Simulation summary

yttrium platinum silicide (Y3Pt4Si4) (Immm) by DFT (r2SCAN) -> interband ε2 (0.5 eV) 70, interband ε2 (0.75 eV) 48, interband ε2 (1 eV) 26, interband ε2 (1.25 eV) 15, interband ε2 (1.5 eV) 13, interband ε2 (2 eV) 10